Calculated properties

r2SCAN meta-GGA predicts that Rb2KTaSe4 (C2/c) has a cell volume (Z = 4) of 1236 Å³.

r2SCAN meta-GGA gives La3Li3As4 (I-43d) a cell volume (Z = 4) of 870.0 Å³.

r2SCAN meta-GGA gives ordered InP0.5As0.5 (P4/mmm) a cell volume (4 atoms) of 87.57 Å³ and a volume per atom of 21.89 Å³.

r2SCAN meta-GGA gives SnTiCa2O6 (Fm-3m) a cell volume of 490.1 Å³ and a number of formula units Z of 4.